First-principles data

[SevenNet-0 (machine-learned potential)] TlCrF6 (space group R-3): unit cell volume (hexagonal axes) = 380.8 Å³, number of formula units Z = 3
[PET-OMAD-S (machine-learned potential)] NbV2Al3 (space group C2/m): unit-cell volume (Z = 2) = 176.8 Å³, volume per atom = 14.73 Å³
[r²SCAN] AgAl2S3I (space group Cm): volume of the unit cell = 344.7 Å³, number of atoms in the cell = 14
[MACE-MPA-0+D3(BJ) (machine-learned potential)] NaBH₈O₇ (space group P1̄, triclinic): unit cell volume = 294.2 Å³, number of formula units Z = 2, volume per atom = 8.654 Å³